DFT results

r2SCAN gives rhombohedral Y3Rh2Sb3 [R-3m] a unit cell volume (hexagonal axes, Z = 3) of 568.6 Å³.
BEEF-vdW predicts that trigonal PbZn5S4Se2 [P3m1] has a unit cell volume of 283.9 Å³ and a number of formula units Z of 1.
rVV10 gives tetragonal ordered Sn0.5Ge0.5Te [P4/mmm] a volume of the conventional unit cell of 125.5 Å³ and a number of atoms in the cell of 4.
PET-OMAD-S (machine-learned potential) predicts that orthorhombic Y2ZnAl [Amm2] has a unit cell volume of 186.2 Å³ and a number of atoms in the cell of 8.
PBE+D3(BJ) predicts that trigonal Hf3S4Se2 [P-3m1] has a cell volume of 201.6 Å³, a number of atoms in the cell of 9 and a volume per atom of 22.40 Å³.
PBEsol gives MgZnO2 [P-6m2] a volume of the conventional unit cell of 44.77 Å³, a number of formula units Z of 1 and a volume per atom of 11.19 Å³.
PET-OMat-S (machine-learned potential) predicts that orthorhombic Ta11W [Cmmm] has a unit cell volume (24 atoms) of 433.5 Å³.
r2SCAN predicts that Na5Li(O2)3 [P-62m] has a unit cell volume of 140.9 Å³ and a number of formula units Z of 1.